Task: estimate the r2SCAN result for ZrPd7Sb2 (I4/mmm).
Answer: unit cell volume (Z = 2) 359.6 Å³ and volume per atom 17.98 Å³